Pr2SiO4(CN2) (P-1), (010) facet, N termination above O | r2SCAN | change in distance of the outermost N atoms from the slab midplane on relaxation: -0.35 Å